Calculated properties

Pnma YAlO3(110) on Cmce Bi2TeO6(110); r²SCAN+rVV10; work of separation: 2.30 J/m²; shortest distance across: 1.91 Å; interface dipole: -0.354 eV
tetragonal TaO$_{2}$(100)/orthorhombic Ni$_{3}$B(010); r²SCAN+rVV10; work of separation: 2.38 J/m²; shortest distance across: 1.86 Å; contact potential: -0.42 eV
P63/mmc BN(0001) on F-43m BP(111)B; r²SCAN+rVV10; work of separation: 0.37 J/m²; shortest distance across: 2.88 Å; interface dipole: -0.50 eV
tetragonal ZnGeAs$_{2}$(110)/cubic AlP(110); r²SCAN+rVV10; work of separation: 1.92 J/m²; shortest distance across: 2.32 Å; interface dipole: 0.05 eV